First-principles data

crystal, space group, system, theory, result
Au2CdS4Si, #31, -, PET-MAD-S 1.6 (machine-learned potential), frequency of the lowest Γ-point optical mode (negative values denote imaginary frequencies) 31.50 1/cm
iridium indium sulfide (IrInS), #31, -, PET-OMat-S (machine-learned potential), frequency of the lowest Γ-point optical mode (negative values denote imaginary frequencies) 71.75 1/cm; average lattice thermal conductivity at 300 K 6.072 W/(m K); directionally averaged lattice thermal conductivity at 300 K without isotope scattering 6.193 W/(m K)
CrCo2Al intermetallic, #225, (001) in-plane biaxial strain of +1%, r2SCAN, frequency of the lowest Γ-point optical mode (negative values denote imaginary frequencies) 242.1 1/cm
magnesium tin zinc oxide (MgSnZn2O4), #25, -, rVV10, frequency of the lowest Γ-point optical mode (negative values denote imaginary frequencies) 85.15 1/cm
YZr2Au3 intermetallic, #123, -, PET-OMAD-S (machine-learned potential), frequency of the lowest Γ-point optical mode (negative values denote imaginary frequencies) 46.74 1/cm
Sr2Sc2O5, C2/m, -, N12, frequency of the lowest Γ-point optical mode (negative values denote imaginary frequencies) 101.8 1/cm
ZnCd4Se5, I-4, -, HSE06, frequency of the lowest Γ-point optical mode (negative values denote imaginary frequencies) 52.64 1/cm
BaSSe2, #113, -3% axial strain in the [100] direction, PBEsol, frequency of the lowest Γ-point optical mode (negative values denote imaginary frequencies) 64.58 1/cm
rubidium cadmium indium iodide (RbCdInI6), #149, -, PBEsol, frequency of the lowest Γ-point optical mode (negative values denote imaginary frequencies) 25.28 1/cm; ⟨ε∞⟩ 4.101; mean long-wavelength refractive index 2.025
indium gallium antimonide (InGa2Sb3), #119, under an applied pressure of 2 GPa, PBEsol, frequency of the lowest Γ-point optical mode (negative values denote imaginary frequencies) 35.97 1/cm; average lattice thermal conductivity at 300 K 10.74 W/(m K); phonon thermal conductivity perpendicular to the c-axis at 300 K 11.76 W/(m K); directionally averaged lattice thermal conductivity at 300 K without isotope scattering 10.84 W/(m K)
La3Zn2Ge, P4/mmm, -, PBEsol, frequency of the lowest Γ-point optical mode (negative values denote imaginary frequencies) 44.95 1/cm
Fe3NiCo2 intermetallic, #65, -, PBEsol, frequency of the lowest Γ-point optical mode (negative values denote imaginary frequencies) 120.1 1/cm
MgCdZn2S4, I-42m, +1.5% uniaxial strain along [110], r2SCAN, frequency of the lowest Γ-point optical mode (negative values denote imaginary frequencies) 77.34 1/cm; ⟨ε∞⟩ 4.972; mean long-wavelength refractive index 2.230
Hg3ZnS2Te2, Pmm2, "+2.4% biaxial strain in the (001) plane, other dimensions held", r2SCAN, frequency of the lowest Γ-point optical mode (negative values denote imaginary frequencies) 11.63 1/cm
BiInO2S, P4mm, -, r2SCAN+D3(BJ), frequency of the lowest Γ-point optical mode (negative values denote imaginary frequencies) 72.97 1/cm; ⟨ε∞⟩ 6.306; mean long-wavelength refractive index 2.511; optical birefringence (extraordinary minus ordinary) -0.217
titanium vanadium germanide (Ti2VGe6), #21, -, PBEsol, frequency of the lowest Γ-point optical mode (negative values denote imaginary frequencies) 99.85 1/cm; e-ph coupling constant 0.261; electron mean free path at 300 K 9.417 nm
Hg4Se3Te, #160, (11-20) in-plane biaxial strain of -1.2%, PET-MAD-S 1.6 (machine-learned potential), frequency of the lowest Γ-point optical mode (negative values denote imaginary frequencies) 13.85 1/cm
potassium barium vanadium oxide (KBaV2O6), #225, -, PET-OMat-S (machine-learned potential), frequency of the lowest Γ-point optical mode (negative values denote imaginary frequencies) -601.7 1/cm
lithium hafnium chloride (Li2HfCl6), #162, keeping the Li2HfBr6 lattice, HSE06+D3, frequency of the lowest Γ-point optical mode (negative values denote imaginary frequencies) 53.85 1/cm
CdLi2Se2SnTe2, #5, -, r2SCAN, frequency of the lowest Γ-point optical mode (negative values denote imaginary frequencies) 47.89 1/cm; ⟨ε∞⟩ 6.348; mean long-wavelength refractive index 2.519
Nb8Al intermetallic, #69, -, GFN1-xTB (tight binding), frequency of the lowest Γ-point optical mode (negative values denote imaginary frequencies) 60.49 1/cm
tin zirconium chloride (SnZrCl6), #148, +0.8% axial strain in the [0001] direction, SOGGA, frequency of the lowest Γ-point optical mode (negative values denote imaginary frequencies) 52.61 1/cm
cyclohexaselenium (Se), -, under an applied pressure of 8 GPa, HSE06+D3, frequency of the lowest Γ-point optical mode (negative values denote imaginary frequencies) 104.3 1/cm
rubidium potassium selenide (RbKSe5), #8, -, PET-OMat-S (machine-learned potential), frequency of the lowest Γ-point optical mode (negative values denote imaginary frequencies) 37.07 1/cm